DFT results

tetragonal Cu1 Ga3 Lu1 (space group I4mm) was studied in BEEF-vdW, where its calculated density equals 8.25 g/cm³ and its electronic DOS g(EF) equals 0.18 per eV per atom.